At the GGA-PBEsol level, RbNaH2I4 (space group I222) shows a B0 of 9 GPa.
According to r²SCAN+rVV10, Y₅Te₄S (space group I4/mmm) has a B0 of 66 GPa.
According to r²SCAN, Ba₃SrTe₂O₉ (space group P-3m1) has a B0 of 104 GPa.
At the r²SCAN level, La₃Ni₇Ru₂ (space group R-3m) shows a B0 of 131 GPa.
At the r²SCAN level, orthorhombic CoTe2 (space group Pnnm) shows a B0 of 75 GPa.
At the r²SCAN+rVV10 level, NaHoCl₄ (space group P-1) shows a B0 of 27 GPa.
According to GGA-PBEsol, La2Zr2S7 (space group Fd-3m) has a B0 of 80 GPa.
At the r²SCAN level, CaPtAs (space group I4₁md) shows a B0 of 95 GPa.
According to r²SCAN+rVV10, C10H8CdN2O2S2 (space group P21/c) has a B0 of 17 GPa.
According to r²SCAN, In8Sn (space group I4/mmm) has a B0 of 43 GPa.
According to r²SCAN, GdIr4B4 (space group P42/n) has a B0 of 249 GPa.
At the GGA-PBEsol level, BaSn₂S₃ (space group C2/c) shows a B0 of 20 GPa.
According to r²SCAN+rVV10, Cu₂In₂Te₃S (space group C2) has a B0 of 57 GPa.
According to EAM (force field), Fe₃Co₆Ni₂Pd₄ (space group P1) has a B0 of 160 GPa.
According to r²SCAN, YHfNi₂Al₄ (space group Amm2) has a B0 of 121 GPa.
According to GGA-PBEsol, ScNi4Pb (space group Cmmm) has a B0 of 147 GPa.